Simulation summary

Calculations on BaRh3B2 [P6/mmm] (under biaxial strain of +2% in the (0001) plane) with DFT (PBEsol) yield a calculated bandgap of 0.0 eV.

Calculations on Sn4GeTe5 [I4/mmm] (+3% uniaxial strain along [001]) with DFT (PBEsol) (remark: doubtful: the gap is so narrow that the bands may be crossed or inverted) yield a calculated lowest direct bandgap of 0.106 eV.

Calculations on K2Ag2PaSe4 [C2/m] with r2SCAN+rVV10 yield an average QTAIM charge of K of 0.81 e, an average QTAIM charge of Ag of 0.20 e, an average QTAIM charge of Pa of 2.08 e and an average QTAIM charge of Se of -1.02 e.

With r2SCAN meta-GGA, we obtain for V5Cr4Mn [P4/mmm] a T_MFA of 2440 K, a Weiss constant θ of -3720 K and a magnon bandwidth W of 803 meV.